Computed values

| formula | symmetry | system | functional | remark | result |
|---|---|---|---|---|---|
| Ta6Mo5Ga | Immm | - | r2SCAN meta-GGA | - | average Ta Bader charge 0.60 e; average Mo Bader charge -0.60 e; average Ga Bader charge -0.64 e |
| TlAuS2 | P4/mbm | - | r2SCAN+rVV10 | - | plasma frequency ω_p 0.47 eV; root-mean-square Fermi velocity 2.43 ×10⁵ m/s; product of resistivity and mean free path 557 ×10⁻¹⁶ Ω m²; ħω_p,min 0.44 eV; largest principal plasma frequency 0.52 eV; ρ_0λ along the best axis 473 ×10⁻¹⁶ Ω m² |
| YZn(110)/Mg3NF3(100) contact | - | - | r2SCAN+rVV10 with HSE06 band edges | this method failed a lab check: a barrier's change between two metals on one substrate | Schottky barrier height for electrons 2.00 eV; Schottky barrier height for holes 3.48 eV |
| scandium molybdenum oxide ScMoO4 | #60 | - | r2SCAN+U | - | modulus of the molybdenum nuclear quadrupole coupling e²Qq/h 4.55 MHz; highest NQR transition frequency for Mo 1.33 MHz |
| KCON5 | P21/c | - | HSE06 hybrid DFT | - | computed E_gap 2.4 eV |
| amorphous Zn76Sn24 oxide | - | - | r2SCAN+rVV10 | a learned potential made the glass | dens. 5.996 g/cc; elastic modulus (E) 105.557 GPa; avg. CN of cations 4.628; average bond length d_avg 2.013 Å; formation energy E_f -1.623 eV atom⁻¹ |
| Cu2Al2Te3Se | #5 | Cr on the Cu site (CrCu) | r2SCAN+rVV10 with HSE06 band edges | - | unpaired electron number in the q = +1 state 4; unpaired electron number in the q = 0 state 5 |
| molybdenum cobalt phosphide MoCoP2 | #194 | - | r2SCAN meta-GGA | - | average volume of molybdenum atoms by Bader partitioning 13.7 Å3; average volume of cobalt atoms by Bader partitioning 9.5 Å3; average volume of phosphorus atoms by Bader partitioning 14.5 Å3 |